Calculations on Hg vacancy in Cu2HgIn2S5 (Cm) (in the growth that favours it most) with r2SCAN with HSE06 band edges (remark: further charges may be stable) yield an E_form (EF at midgap) of 0.83 eV.
With r2SCAN+SOC, we obtain for RhCu2Ga (P4/mmm, no. 123) a mean atomic volume of 12.7 Å³ per atom.
Calculations on Y substituting for Mo in scheelite-type SrMoO4 (I41/a) (25% Y) with r2SCAN yield a net spin magnetic moment per cell of 3 μ_B and a largest single-site spin moment (m_max) of 0.813 μ_B.
With r2SCAN+rVV10, we obtain for KI4 (P1) a DOS at EF of 0.15 per eV per atom.
With PET-OMAD-S (machine-learned potential), we obtain for Mg4Cd3O7 (I4/mmm, no. 139) a lowest ω_opt(Γ) (< 0 if imaginary) of 60.15 cm⁻¹, a directionally averaged lattice thermal conductivity κL at 300 K of 4.628 W/m·K, a lattice thermal conductivity perpendicular to the c axis at 300 K of 5.467 W/m·K and an isotropic average of the lattice thermal conductivity tensor at 300 K in the absence of isotopic disorder of 4.663 W/m·K.
With r2SCAN, we obtain for SrGa2 (Imma) a NN Ga–Ga separation of 2.69 Å and a Sr–Ga nearest-neighbor distance of 3.17 Å.
Calculations on SrLa2Ag2Al7 (R-3m) with r2SCAN yield a mean atomic volume of 21.4 Å³ per atom.
With EV93, we obtain for Li4Cd2Si2SeS5Te2 (P1, no. 1) a CBM effective mass of 0.31 m_0.
With TM, we obtain for LaMnPb (P4/nmm, no. 129) (remark: not the ground state) a total magnetic moment per atom of 1.29 Bohr magnetons per atom.
Calculations on p-type conduction in BiInSe3 (R3m, no. 160) with HSE06+SOC yield a maximum power factor per unit relaxation time (PF/τ) at 300 K of 7.4 ×10¹⁰ W/(m K² s), a maximum power factor per unit relaxation time (PF/τ) at 600 K of 24 ×10¹⁰ W/(m K² s) and a maximum power factor per unit relaxation time (PF/τ) at 900 K of 46 ×10¹⁰ W/(m K² s).
Calculations on CaAg4As2 (R-3m, no. 166) with HSE06 yield a calculated band gap of 0.00 eV.
Calculations on a self-localized electron in Ag2(NO3)Br (Pnma, no. 62) with r2SCAN (remark: By its imaginary polar vibration the perfect crystal would distort at 0 K, and these numbers are for the undistorted form) yield an EST of 0.47 eV, a level position below the CBM of 1.54 eV and a lattice distortion energy of 1.07 eV.
Calculations on the (001) surface of Cu(IO3)2 (P21/m) (ending in 2 O over I) with r2SCAN+rVV10 yield a surface energy σ of 0.32 J m⁻².
Calculations on Ti2P (P-62m, no. 189) with r2SCAN yield a total magnetic moment per atom of 0.00 Bohr magnetons per atom.
Calculations on ScSbNi2O6 (R3, no. 146) with SevenNet-l3i5 (machine-learned potential) (remark: not the ground state) yield a mean atomic volume of 11.2 Å³ per atom.
Calculations on Co3InC (Pm-3m, no. 221) with r2SCAN yield an E_f of 0.10 eV per atom.
Calculations on Mn2FeTaO6(10-14) (R3, no. 146) with r2SCAN yield a surface energy σ of 1.02 J m⁻².
With HSE06+SOC, we obtain for p-type conduction in BaAgInF6 (P312, no. 149) (remark: The holes are so heavy that they may hop rather than move in bands, which the calculation assumes) a thermoelectric power (TEP) at 900 K with doping of 1e+18 per cubic centimetre of 870 μV/K, a thermoelectric power (TEP) at 900 K with doping of 1e+19 per cubic centimetre of 672 μV/K, a thermoelectric power (TEP) at 900 K with doping of 1e+20 per cubic centimetre of 473 μV/K and a thermoelectric power (TEP) at 900 K with doping of 1e+21 per cubic centimetre of 272 μV/K.
Calculations on Sr2CaAg (P4mm, no. 99) with PBEsol (remark: without LO-TO splitting) yield a highest optical phonon frequency at Γ of 151 cm⁻¹.
Calculations on Sr4HfPbO8 (P2/m, no. 10) with r2SCAN yield a lowest ω_opt(Γ) (< 0 if imaginary) of 32.81 cm⁻¹, a one-third of the trace of the high-frequency dielectric tensor of 3.955 and a n∞ (orientational average) of 1.989.
With HSE06+SOC, we obtain for electron carriers in HfSn2F8 (C2/m, no. 12) a maximum power factor per unit relaxation time (PF/τ) at 300 K of 20 ×10¹⁰ W/(m K² s), a maximum power factor per unit relaxation time (PF/τ) at 600 K of 34 ×10¹⁰ W/(m K² s) and a maximum power factor per unit relaxation time (PF/τ) at 900 K of 43 ×10¹⁰ W/(m K² s).
With r2SCAN+rVV10 with HSE06 band edges, we obtain for a sulfur-on-mercury antisite in Hg3CdS4 (Pmn21, no. 31) (4b site (0.25, 0.33, 0.5)) (remark: further charges may be stable) a number of unpaired electrons (q = +2) of 0.00, a number of unpaired electrons (q = +1) of 1 and a number of unpaired electrons (q = 0) of 0.00.
With r2SCAN, we obtain for CaAg4Si2 (Cmmm, no. 65) a plasma energy ħω_p of 5.90 eV, a root-mean-square Fermi velocity of 8.98 ×10⁵ m/s, a figure of merit ρ0λ of 13.1 ×10⁻¹⁶ Ω m², an ωp,min of 5.46 eV, a maximum plasma frequency of 6.66 eV and a resistivity scaling figure of merit ρλ for the best axis of 10.8 ×10⁻¹⁶ Ω m².
Calculations on AsO2 (Pmna) with r2SCAN+D3(BJ) yield a d_max from As to its first coordination shell of 1.818 Å.
With r2SCAN+rVV10, we obtain for NaAlBr4 (Pnma, no. 62) a mh* (∥ c) of 2.6 m_0, a m*h,b of 3.1 m_0 and an a-axis hole mass mh,a of 7.2 m_0.
With SCAN+rVV10, we obtain for In2AlAs2Sb(100) (I-4m2, no. 119) (10.8 Å thick) (remark: doubtful: it includes the strain energy of another functional's geometry) a surface energy σ of 0.65 J m⁻².
With r2SCAN+SOC, we obtain for NbFe9Al2 (P4/mmm, no. 123) a μ_orb of Nb (spins ∥ c) of -0.019 μ_B and a μ_orb of Nb (spins ∥ a) of -0.026 μ_B.
With r2SCAN, we obtain for Sc3SnN (Cmmm) an avg. Im ε_inter for λ from 800 to 2500 nm of 20.
With r2SCAN+D3(BJ), we obtain for ZrSn2Se6 (R-3, no. 148) (remark: without LO-TO splitting) a highest optical phonon frequency at Γ of 249 cm⁻¹.
With r2SCAN, we obtain for Rh2Cu3Zn3 (Pmmm) an interband part of Im ε(ω) at a photon energy of 0.5 eV of 14, an interband part of Im ε(ω) at a photon energy of 0.75 eV of 15, an interband part of Im ε(ω) at a photon energy of 1 eV of 20, an interband part of Im ε(ω) at a photon energy of 1.25 eV of 27, an interband part of Im ε(ω) at a photon energy of 1.5 eV of 27 and an interband part of Im ε(ω) at a photon energy of 2 eV of 21.
With HSE06, we obtain for TlCuUS3 (Cmcm) a calculated Eg^dir of 2.24 eV.
With r2SCAN, we obtain for Mg4Ga5Sn (P4/mmm, no. 123) a mean Bader charge on magnesium atoms of 1.52 e, a mean Bader charge on gallium atoms of -1.23 e and a mean Bader charge on tin atoms of 0.06 e.